compound	symmetry	theory	formation energy [eV/atom]
C14H18N2O5Zn	C2/c	r2SCAN+rVV10	-0.37
Hf3AsN3	R3m	r²SCAN	-1.61